DFT results

We ran DFT (PBEsol) on TaVS5 (space group I4mm) and found that its unit cell volume (Z = 2) is 432.6 Å³.
When monoclinic In$_4$AlBPAs$_5$ (space group Cm) is calculated with PBEsol+D3(BJ), the cell volume V (Z = 2) is 566.6 Å³ and the volume per atom is 23.61 Å³.
When monoclinic HfMnAu$_6$ (space group C2/m) is calculated with DFT (r2SCAN), the unit cell volume is 280.5 Å³ and the number of formula units Z is 2.
When rhombohedral K$_4$ZnAs$_2$ (space group R$\bar{3}$m) is calculated with PET-MAD-S 1.6 (machine-learned potential), the volume of the conventional unit cell (hexagonal axes) is 760.7 Å³, the number of formula units Z is 3 and the volume per atom is 36.22 Å³.
We ran DFT (PBEsol) on monoclinic Mg$_2$CdSe$_3$ (space group C2/m) and found that its volume of the unit cell (24 atoms) is 504.6 Å³.
When rhombohedral NaTaN$_2$ (space group R$\bar{3}$m) is calculated with DFT (PBE), the cell volume (hexagonal axes) is 144.8 Å³, the number of formula units Z is 3 and the volume per atom is 12.07 Å³.
We ran DFT (PBEsol) on Au (space group Fm-3m) and found that its cell volume is 69.09 Å³ and its number of atoms in the cell is 4.
We ran DFT (PBEsol) on trigonal Ba$_3$Fe$_2$PbS$_9$ (space group P$\bar{3}$m1) and found that its volume of the unit cell (Z = 1) is 344.4 Å³.
When orthorhombic Zn$_2$AuInTe$_4$ (space group Pmn2$_1$) is calculated with DFT (r2SCAN), the conventional cell volume is 493.6 Å³ and the number of atoms in the cell is 16.
We ran DFT (r2SCAN) on trigonal RaBaMgH$_6$ (space group P3m1) and found that its unit cell volume is 132.6 Å³ and its number of atoms in the cell is 9.
When monoclinic LiBaAlAs$_2$ (space group C2/m) is calculated with DFT (r2SCAN), the unit cell volume (20 atoms) is 484.0 Å³.
We ran DFT (r2SCAN) on Ti4Ga3 (space group P63/m) and found that its cell volume is 223.7 Å³ and its number of atoms in the cell is 14.
When Na2TlBi (space group Fm-3m) is calculated with r²SCAN+rVV10, the cell volume V is 435.0 Å³ and the number of formula units Z is 4.
When monoclinic TiSi$_2$O$_6$ (space group C2) is calculated with PET-OMAD-S (machine-learned potential), the unit cell volume (18 atoms) is 267.1 Å³ and the volume per atom is 14.84 Å³.
We ran DFT (r2SCAN) on orthorhombic Mg$_5$Cd$_3$ (space group Cmmm) and found that its unit cell volume (16 atoms) is 339.7 Å³.
We ran DFT (PBEsol) on hexagonal Cs$_2$CdZnP$_2$ (space group P$\bar{6}$m2) and found that its unit cell volume is 178.5 Å³ and its number of formula units Z is 1.
We ran HSE06+D3(BJ) on trigonal Pd$_3$TeSe$_5$ (space group P3m1) and found that its volume of the conventional unit cell (Z = 1) is 172.9 Å³.
We ran DFT (PBEsol) on TaGe2 (space group P4/nmm) and found that its unit cell volume (6 atoms) is 99.90 Å³.
When Ti3ON (space group Pm) is calculated with DFT (r2SCAN), the volume of the unit cell is 58.60 Å³ and the number of atoms in the cell is 5.
We ran hybrid DFT (HSE06) on Cd3ZnS3Se (space group Cm) and found that its unit-cell volume is 397.9 Å³, its number of formula units Z is 2 and its volume per atom is 24.87 Å³.
When cubic LiCa$_4$B$_3$N$_6$ (space group Im$\bar{3}$m) is calculated with DFT (PBEsol), the volume of the unit cell is 348.7 Å³ and the number of formula units Z is 2.
We ran DFT (r2SCAN) on Ag5(PO4)Se (space group P4/nmm) and found that its conventional cell volume is 344.3 Å³ and its number of atoms in the cell is 22.
When monoclinic TaGeAs (space group C2/m) is calculated with DFT (r2SCAN), the cell volume is 219.7 Å³ and the number of atoms in the cell is 12.
When monoclinic Cs$_2$PbZn$_2$O$_4$ (space group C2/m) is calculated with DFT (PBEsol), the cell volume V is 331.3 Å³ and the number of formula units Z is 2.
When orthorhombic MgAl$_3$GeN$_5$ (space group Pmn2$_1$) is calculated with DFT (r2SCAN), the cell volume (Z = 8) is 872.8 Å³ and the volume per atom is 10.91 Å³.
We ran DFT (r2SCAN) on orthorhombic Au$_3$NbTe$_4$ (space group Fmm2) and found that its unit cell volume is 962.2 Å³ and its number of atoms in the cell is 32.
When orthorhombic MgZn$_6$Ga$_2$ (space group Immm) is calculated with DFT (PBEsol), the volume of the conventional unit cell is 287.7 Å³ and the number of atoms in the cell is 18.
When rhombohedral In$_2$TeSe (space group R3m) is calculated with optB88-vdW, the unit-cell volume (hexagonal axes) is 402.8 Å³ and the number of atoms in the cell is 12.
When monoclinic Be$_4$SbAsN$_6$ (space group Cm) is calculated with DFT (r2SCAN), the volume of the conventional unit cell is 220.3 Å³ and the number of formula units Z is 2.
We ran DFT (PBE) on TaFePtNi (space group P4mm) and found that its unit cell volume is 56.62 Å³ and its number of atoms in the cell is 4.
We ran DFT (PBEsol) on alpha-MoB$_2$ and found that its unit cell volume is 25.92 Å³ and its number of formula units Z is 1.
We ran DFT (r2SCAN) on monoclinic MgCd$_2$Hg$_2$Se$_5$ (space group C2/m) and found that its unit-cell volume is 460.1 Å³ and its number of formula units Z is 2.